Simulation summary

formula  symmetry  functional  remark  result
Li2RuO3  C2/m  r2SCAN meta-GGA  the magnetic order is undecided  largest atomic moment 1.19 μB; magnetisation 0.44 T; size of the spin polarisation at Fermi level 100 %; lead of parallel spins over the best other order 1 meV per magnetic atom
CaGdTi2O6  Pmn21  r2SCAN meta-GGA  -  largest atomic moment 6.83 μB; magnetisation 0.61 T; size of the spin polarisation at Fermi level 93 %
Ba2SmMoO6  C2/m  r²SCAN+U  4f moments left out  largest atomic moment 0.52 μB; magnetisation 0.00 T; lead of parallel spins over the best other order -14 meV per magnetic atom
KNaFeSi4O10  P-1  r²SCAN+U  the magnetic order is undecided  largest atomic moment 3.40 μB; magnetisation 0.20 T; lead of parallel spins over the best other order 0.0 meV per magnetic atom
LiCoTiNbO6  R3  r²SCAN+U  -  largest atomic moment 2.57 μB; magnetisation 0.00 T; lead of parallel spins over the best other order -2 meV per magnetic atom
KOsO3  P63/mmc  r2SCAN meta-GGA  -  largest atomic moment 0.87 μB; magnetisation 0.00 T; lead of parallel spins over the best other order -121 meV per magnetic atom
CeNiP  P63/mmc  r2SCAN meta-GGA  -  largest atomic moment 0.82 μB; magnetisation 0.21 T; size of the spin polarisation at Fermi level 68 %; lead of parallel spins over the best other order 22 meV per magnetic atom
V2FeB7  R-3m  r2SCAN meta-GGA  -  largest atomic moment 1.81 μB; magnetisation 0.00 T; size of the spin polarisation at Fermi level 0.0 %; lead of parallel spins over the best other order -20 meV per magnetic atom